Calculated properties

Q: What does r²SCAN+rVV10 with HSE06 band edges give for manganese replacing zinc (Mn_Zn) in orthorhombic Cd2ZnTe2Se in No. 36 (remark: further charges may be stable)?
A: The unpaired electron number in the q = 0 state is 5.

Task: estimate the r²SCAN with HSE06 band edges result for lithium replacing beryllium (Li_Be) in orthorhombic BaBe2Si2O7 in No. 31.
Answer: unpaired electron number in the q = +1 state 0.00, unpaired electron number in the q = 0 state 1 and unpaired electron number in the q = -1 state 0.00

Q: What does r²SCAN with HSE06 band edges give for Al on Li's site in ferroelectric LiNbO3 in R3c (remark: further charges may be stable)?
A: The unpaired electron number in the q = +2 state is 0.00 and the unpaired electron number in the q = +1 state is 1.

Task: estimate the r²SCAN with HSE06 band edges result for Ba vacancy in BaMo3O10 in P21/c.
Answer: unpaired electron number in the q = +4 state 0.00, unpaired electron number in the q = +3 state 1, unpaired electron number in the q = +2 state 2 and unpaired electron number in the q = -2 state 0.00

Task: estimate the r²SCAN+rVV10 with HSE06 band edges result for a vacancy on the selenium sublattice (V_Se) in rhombohedral ordered Sr0.5Ca0.5Te0.5Se0.5 in No. 160 (remark: further charges may be stable).
Answer: unpaired electron number in the q = +2 state 0.00, unpaired electron number in the q = +1 state 1 and unpaired electron number in the q = 0 state 0.00

Task: estimate the r²SCAN with HSE06 band edges result for Ti on Al's site in Al2SiO5 in Pnnm (site 4e at 0 0 0.24).
Answer: unpaired electron number in the q = +1 state 0.00, unpaired electron number in the q = 0 state 1 and unpaired electron number in the q = -1 state 2

Task: estimate the r²SCAN with HSE06 band edges result for a silicon-on-magnesium antisite defect (Si_Mg) in chalcopyrite MgSiP2 (remark: further charges may be stable).
Answer: unpaired electron number in the q = +2 state 0.00, unpaired electron number in the q = +1 state 1 and unpaired electron number in the q = 0 state 0.00

Task: estimate the r²SCAN with HSE06 band edges result for Ti vacancy in Ti2Rh2SbAs in Pm (site 1b at 0.63 0.5 0.88) (remark: further charges may be stable).
Answer: unpaired electron number in the q = +2 state 0.00, unpaired electron number in the q = +1 state 1, unpaired electron number in the q = -3 state 1 and unpaired electron number in the q = -4 state 0.00

Task: estimate the r²SCAN with HSE06 band edges result for a vacancy on the zinc sublattice (V_Zn) in orthorhombic ordered Mg0.75Zn0.25O in No. 65.
Answer: unpaired electron number in the q = -1 state 1 and unpaired electron number in the q = -2 state 0.00

Q: What does r²SCAN with HSE06 band edges give for tungsten replacing molybdenum (W_Mo) in orthorhombic Mo2O4(P2O7) in No. 62 (site 4c at -0.0 0.25 0.22)?
A: The unpaired electron number in the q = +2 state is 0.00, the unpaired electron number in the q = +1 state is 1 and the unpaired electron number in the q = 0 state is 0.00.

Task: estimate the r²SCAN with HSE06 band edges result for manganese replacing hafnium (Mn_Hf) in triclinic ordered Hf0.75Zr0.25O2 in No. 2 (site 2i at 0.22 0.21 0.98) (remark: further charges may be stable).
Answer: unpaired electron number in the q = +1 state 2, unpaired electron number in the q = 0 state 3, unpaired electron number in the q = -1 state 4 and unpaired electron number in the q = -2 state 5

Task: estimate the r²SCAN with HSE06 band edges result for a native oxygen interstitial (O_i) in monoclinic Zn4V2O9 in No. 4.
Answer: unpaired electron number in the q = +1 state 1, unpaired electron number in the q = 0 state 0.00, unpaired electron number in the q = -1 state 1 and unpaired electron number in the q = -2 state 0.00

Task: estimate the r²SCAN with HSE06 band edges result for zirconium replacing yttrium (Zr_Y) in orthorhombic BaY2O4 in No. 62 (site 4c at 0.08 0.25 0.89) (remark: further charges may be stable).
Answer: unpaired electron number in the q = +1 state 0.00 and unpaired electron number in the q = 0 state 1

Task: estimate the r²SCAN with HSE06 band edges result for a native gold interstitial (Au_i) in orthorhombic Au2O3 in No. 43.
Answer: unpaired electron number in the q = +2 state 1, unpaired electron number in the q = +1 state 0.00 and unpaired electron number in the q = 0 state 1

Q: What does r²SCAN with HSE06 band edges give for nickel replacing copper (Ni_Cu) in monoclinic Cu2CdGeTe2S2 in No. 5?
A: The unpaired electron number in the q = +1 state is 2 and the unpaired electron number in the q = 0 state is 1.

Q: What does r²SCAN with HSE06 band edges give for a vacancy on the oxygen sublattice (V_O) in orthorhombic SrBiO2Br in No. 63 (remark: further charges may be stable)?
A: The unpaired electron number in the q = +2 state is 0.00, the unpaired electron number in the q = 0 state is 0.00 and the unpaired electron number in the q = -1 state is 1.

Task: estimate the r²SCAN with HSE06 band edges result for a vacancy on the boron sublattice (V_B) in tetragonal Cu2AlBSe4 in No. 82.
Answer: unpaired electron number in the q = 0 state 1, unpaired electron number in the q = -1 state 2, unpaired electron number in the q = -2 state 1 and unpaired electron number in the q = -3 state 0.00

Q: What does r²SCAN+rVV10 with HSE06 band edges give for phosphorus replacing nitrogen (P_N) in orthorhombic C6H4Ag2N8 in No. 33 (site 4a at 0.15 0.28 0.47)?
A: The unpaired electron number in the q = +1 state is 1 and the unpaired electron number in the q = 0 state is 0.00.

Q: What does r²SCAN with HSE06 band edges give for Co on Ga's site in Sr5Ga6O14 in P21/c (site 4e at 0.1 0.73 0.74)?
A: The unpaired electron number in the q = +1 state is 5, the unpaired electron number in the q = 0 state is 4 and the unpaired electron number in the q = -1 state is 3.

Q: What does r²SCAN with HSE06 band edges give for N on O's site in Ca2Al2Hf2O9 in Pbcn (site 4c at 0 0.48 0.25)?
A: The unpaired electron number in the q = +1 state is 2, the unpaired electron number in the q = 0 state is 1 and the unpaired electron number in the q = -1 state is 0.00.

Q: What does r²SCAN+rVV10 with HSE06 band edges give for lithium replacing magnesium (Li_Mg) in Y2MgSe4 spinel (remark: further charges may be stable)?
A: The unpaired electron number in the q = 0 state is 1 and the unpaired electron number in the q = -1 state is 0.00.

Q: What does r²SCAN with HSE06 band edges give for O vacancy in BaSb2B2O7 in R32 (site 3b at 0 0 0.5) (remark: further charges may be stable)?
A: The unpaired electron number in the q = +2 state is 0.00 and the unpaired electron number in the q = +1 state is 1.

Q: What does r²SCAN with HSE06 band edges give for lithium replacing strontium (Li_Sr) in triclinic Sr4Hf3SnO12 in No. 2 (site 2i at 0.01 0.52 0.25)?
A: The unpaired electron number in the q = +1 state is 0.00, the unpaired electron number in the q = 0 state is 1 and the unpaired electron number in the q = -1 state is 0.00.

Q: What does r²SCAN+rVV10 with HSE06 band edges give for a vacancy on the arsenic sublattice (V_As) in rhombohedral SrLaAsSe in No. 160 (remark: further charges may be stable)?
A: The unpaired electron number in the q = +3 state is 0.00, the unpaired electron number in the q = +2 state is 1 and the unpaired electron number in the q = +1 state is 0.00.